First-principles data

1. Cr1 Mo2 N4 Nb1 (space group P2/m, monoclinic): PBE cell volume V (Z = 1) 78.76 Å³, volume per atom 9.844 Å³
2. Eu2 Nb2 O7 (space group C2/m, monoclinic): r2SCAN conventional cell volume 379.9 Å³, number of formula units Z 2